DFT results

DFT (r2SCAN) run on La₂MgTiO₆ (lanthanum magnesium titanate) in No. 14 finished: unit cell volume (Z = 2) = 243.8 Å³, volume per atom = 12.19 Å³